We ran PBEsol+DMFT on Ag$_{2}$S$_{6}$SeV$_{3}$ (space group P$\bar{6}$2m) and found that its Sommerfeld constant is 18.17 mJ/(mol K²).
We ran DFT-r2SCAN on Au$_{8}$Cu$_{2}$Zn$_{3}$ (space group Cmmm) and found that its energy above the hull (EAH) is 81 meV/atom, its crystal binding energy relative to isolated atoms is 3.11 eV per atom, its density of states at the Fermi energy is 0.25 per eV per atom, its γ$_{band}$ is 7.7 mJ/(mol K²), its D$_{calc}$ is 14.02 g/cc and its SOC-corrected formation energy is -0.064 eV per atom.
When Pd$_{4}$Sb$_{3}$Sr$_{2}$Zn (space group P$\bar{4}$m2) is calculated with DFT-r2SCAN, the energy above the hull (EAH) is 20 meV/atom, the crystal binding energy relative to isolated atoms is 3.73 eV per atom, the density of states at the Fermi energy is 0.40 per eV per atom, the γ$_{band}$ is 9.5 mJ/(mol K²), the D$_{calc}$ is 7.65 g/cc and the SOC-corrected formation energy is -0.812 eV per atom.
When AlCY (space group Cmcm) is calculated with r2SCAN+rVV10, the vibrational entropy S$_{vib}$ at T = 50 K is 2.4 J/(mol K), the vibrational entropy S$_{vib}$ at T = 100 K is 13.2 J/(mol K), the vibrational entropy S$_{vib}$ at T = 200 K is 38.7 J/(mol K), the vibrational entropy S$_{vib}$ at T = 298 K is 60.6 J/(mol K), the vibrational entropy S$_{vib}$ at T = 600 K is 106.8 J/(mol K) and the vibrational entropy S$_{vib}$ at T = 1000 K is 143.7 J/(mol K).
When Ga$_{2}$PtRhSr (space group P4/nmm) is calculated with DFT-r2SCAN, the energy above the hull (EAH) is 0.0 meV/atom, the crystal binding energy relative to isolated atoms is 4.59 eV per atom, the density of states at the Fermi energy is 0.39 per eV per atom, the γ$_{band}$ is 4.65 mJ/(mol K²), the D$_{calc}$ is 9.01 g/cc and the SOC-corrected formation energy is -0.858 eV per atom.
When GaIr$_{2}$Sc (space group P4/mmm) is calculated with DFT-r2SCAN, the energy above the hull (EAH) is 53 meV/atom, the crystal binding energy relative to isolated atoms is 6.10 eV per atom, the density of states at the Fermi energy is 0.34 per eV per atom, the γ$_{band}$ is 3.16 mJ/(mol K²), the D$_{calc}$ is 13.69 g/cc and the SOC-corrected formation energy is -0.796 eV per atom.
When Mn2Co4GaGe (space group R-3m) is calculated with DFT-r2SCAN, the energy above the hull (EAH) is 0.0 meV/atom, the crystal binding energy relative to isolated atoms is 4.27 eV per atom, the density of states at the Fermi energy is 0.44 per eV per atom, the γ$_{band}$ is 8.32 mJ/(mol K²) and the D$_{calc}$ is 8.85 g/cc.
We ran DFT-r2SCAN on NSe$_{2}$Ti$_{6}$ (space group C2/m) and found that its energy above the hull (EAH) is 45 meV/atom, its crystal binding energy relative to isolated atoms is 5.28 eV per atom, its density of states at the Fermi energy is 0.52 per eV per atom, its γ$_{band}$ is 11.16 mJ/(mol K²) and its D$_{calc}$ is 5.80 g/cc.
When stoichiometric Cu$_{10}$Sn$_{3}$ is calculated with DFT-r2SCAN, the excess volume relative to the pure elements is -8.57 %, the formation energy relative to the pure elements is 2.46 kJ/mol and the energy above the convex hull of competing phases is 32 kJ/mol.
When Bi$_{2}$IrO$_{6}$ (space group Pc) is calculated with DFT-r2SCAN, the energy above the hull (EAH) is 16 meV/atom, the crystal binding energy relative to isolated atoms is 4.24 eV per atom, the density of states at the Fermi energy is 0.07 per eV per atom, the γ$_{band}$ is 1.62 mJ/(mol K²), the D$_{calc}$ is 10.04 g/cc and the SOC-corrected formation energy is -0.954 eV per atom.
We ran DFT-r2SCAN on C$_{3}$Nb$_{2}$Ta$_{2}$ (space group C2/m) and found that its energy above the hull (EAH) is 31 meV/atom, its crystal binding energy relative to isolated atoms is 8.05 eV per atom, its density of states at the Fermi energy is 0.39 per eV per atom, its γ$_{band}$ is 6.37 mJ/(mol K²), its D$_{calc}$ is 11.1 g/cc and its SOC-corrected formation energy is -0.675 eV per atom.
When CoSn$_{2}$ (space group I4/mcm) is calculated with PBEsol+DMFT, the Sommerfeld constant is 4.752 mJ/(mol K²).
We ran DFT-r2SCAN on CrIr$_{6}$Ru (space group P4/mmm) and found that its energy above the hull (EAH) is 19 meV/atom, its crystal binding energy relative to isolated atoms is 6.69 eV per atom, its density of states at the Fermi energy is 0.72 per eV per atom, its γ$_{band}$ is 13.60 mJ/(mol K²), its D$_{calc}$ is 19.46 g/cc and its SOC-corrected formation energy is -0.133 eV per atom.
When zircon-type YAsO4 (space group I41/amd) is calculated with DFT-PBEsol, the linear CTE α$_{avg}$ (300 K) is 3.940 ×10⁻⁶ K⁻¹, the Grüneisen constant γ at 300 K is 0.669, the heat capacity at constant pressure (300 K) is 111.60 J/(mol K) and the absolute entropy at 298.15 K is 114.78 J/(mol K). In the lab, YAsO4 (I41/amd) shows a heat capacity of 120.75 J/(mol K) (single crystal, 298.15 K).
We ran PBEsol+DMFT on the (100) face of AlCoNiRu (space group I$\bar{4}$m2) (7.2 Å film) and found that its Sommerfeld constant is 37.308 mJ/(mol K²).
When Pd$_{4}$S (space group P$\bar{4}$2$_{1}$c) is calculated with PBEsol+DMFT, the Sommerfeld constant is 6.340 mJ/(mol K²).
We ran DFT-r2SCAN on Ca3In4Al2 (space group C2/m) and found that its energy above the hull (EAH) is 77 meV/atom, its crystal binding energy relative to isolated atoms is 3.00 eV per atom, its density of states at the Fermi energy is 0.42 per eV per atom, its γ$_{band}$ is 8.91 mJ/(mol K²) and its D$_{calc}$ is 4.52 g/cc.
When CuNiSi$_{2}$Zr (space group I$\bar{4}$m2) is calculated with DFT-r2SCAN, the energy above the hull (EAH) is 0.0 meV/atom, the crystal binding energy relative to isolated atoms is 5.41 eV per atom, the density of states at the Fermi energy is 0.25 per eV per atom, the γ$_{band}$ is 3.00 mJ/(mol K²) and the D$_{calc}$ is 6.46 g/cc.
We ran PET-MAD, harmonic, on a structure that the potential relaxed and DFT didn't on CHf$_{2}$O$_{2}$ (space group P2$_{1}$/m) and found that its MLIP ratio of the top to the bottom of the first phonon gap (1 if gapless) is 1.12, its vibrational zero-point energy calculated with a machine learning force field is 66.8 meV/atom and its S$_{vib}$ (298 K, MLIP) is 99.5 J/(mol K).
When In$_{3}$LaPt$_{2}$ (space group P6/mmm) is calculated with DFT-r2SCAN, the energy above the hull (EAH) is 133 meV/atom, the crystal binding energy relative to isolated atoms is 4.48 eV per atom, the density of states at the Fermi energy is 0.42 per eV per atom, the γ$_{band}$ is 6.00 mJ/(mol K²), the D$_{calc}$ is 10.88 g/cc and the SOC-corrected formation energy is -0.710 eV per atom.
We ran PBEsol+DMFT on AlNiP (space group P6$_{3}$/mmc) (on the lattice of MgNiP) and found that its Sommerfeld constant is 3.396 mJ/(mol K²).
We ran r2SCAN+U on CaCo$_{3}$CuO$_{12}$Sr$_{3}$ (space group Pm) and found that its energy above the hull (EAH) is 103 meV/atom, its density of states at the Fermi energy is 0.26 per eV per atom, its γ$_{band}$ is 12.2 mJ/(mol K²) and its D$_{calc}$ is 5.51 g/cc.
When Co$_{2}$GaGe (space group Fm$\bar{3}$m) is calculated with PBEsol+DMFT, the Sommerfeld constant is 27.156 mJ/(mol K²).
We ran PBEsol+DMFT on Co$_{4}$Ga$_{3}$V (space group Cmcm) and found that its Sommerfeld constant is 39.816 mJ/(mol K²).